Simulation summary

## LiThNSe (R-3m), Cd substituting for Li, 1 in 8
r2SCAN results
remark: doubtful
total spin moment per cell: 0.336 μ_B
highest spin magnetic moment among all atomic sites: 0.027 μ_B